Mg2NiRh2PdZn2 (space group P-4m2) was studied in r2SCAN meta-GGA, where its energy above the hull (EAH) equals 35 meV atom⁻¹, its crystal binding energy relative to isolated atoms equals 3.72 eV atom⁻¹, its density of states at the Fermi energy equals 0.36 per eV per atom, its bare Sommerfeld coefficient equals 6.72 mJ/(mol K²) and its density equals 8.33 g/cm3. Within r2SCAN meta-GGA, LaPdCuSn2 (space group P4/nmm) is found to have an energy above the hull (EAH) of 0.0 meV atom⁻¹, a crystal binding energy relative to isolated atoms of 4.38 eV atom⁻¹, a density of states at the Fermi energy of 0.41 per eV per atom, a bare Sommerfeld coefficient of 4.80 mJ/(mol K²), a density of 8.19 g/cm3 and a DFT+SOC formation energy of -0.688 eV atom⁻¹.